Simulation summary

Formula & Symmetry & System & Method & Remark & Result \\
\hline
half-Heusler NiZnSb & - & - & r²SCAN & - & bulk modulus 112 GPa \\
Nb₄AlC₃ MAX phase & - & - & r²SCAN & - & elastic constant (C11) 442 GPa; elastic constant (C12) 129 GPa; elastic constant (C13) 135 GPa; elastic constant (C33) 362 GPa; elastic constant (C44) 167 GPa \\
ZnIBr₂ & No. 1 & - & r²SCAN+rVV10 shifted to the HSE06 gap & - & refractive index at long wavelengths 2.09; electronic permittivity 4.39; refractive index at 589 nm 2.22; birefringence at long wavelengths 0.644; birefringence at 589 nm 0.850; onset of direct absorption at 1 per μm 3.22 eV \\
BaSn₃S₄ & No. 6 & - & r²SCAN and r²SCAN+rVV10 & signs depend on the cell's orientation & ions' part of the Pockels coefficient (r33) 8.90 pm/V; ions' part of the Pockels coefficient (r62) -3.86 pm/V; ions' part of the Pockels coefficient (r23) -4.17 pm/V; ions' part of the Pockels coefficient (r42) -1.56 pm/V; ions' part of the Pockels coefficient (r11) -1.45 pm/V; ions' part of the Pockels coefficient (r31) -2.23 pm/V \\
Al₂VO₄ & No. 12 & - & r²SCAN+U & - & bulk modulus 214 GPa \\
Fdd2 Ag2O3(010) on Fm-3m LiI(110) & - & - & r²SCAN+rVV10 & - & work of separation 1.25 J/m²; shortest distance across 1.88 Å; interface dipole 0.76 eV \\
Al₄BN₄As & No. 160 & - & rev-vdW-DF2 & - & volume 12 Å³/atom \\
Zr₂NbPt₉ & No. 123 & Zn substituting for Pt (site 2 of 4), 1 in every 18 substituted & HSE12s & doubtful: the average over energy may be far from the value at the Fermi level itself, and can even change the other way & density of states within about 0.4 eV of the Fermi level 0.611 states/eV per atom \\
AuZn4 & I4/m & - & r²SCAN & - & reflectance (450 nm) 78 %; reflectance (550 nm) 80 %; reflectance (633 nm) 81 %; reflectance (650 nm) 81 % \\
SmPO₄ & No. 181 & at a temperature of 600 K & r²SCAN & - & frequency below which heat is carried (50%) 58 cm-1; frequency below which heat is carried (90%) 298 cm-1 \\
SrScPO & No. 26 & - & r²SCAN & - & energy above hull 105 meV/atom; cohesive energy 5.34 eV/atom; density 3.14 g/cm³ \\
Co7Ge2 & P-3m1 & - & r²SCAN & - & theoretical band gap 0.0 eV \\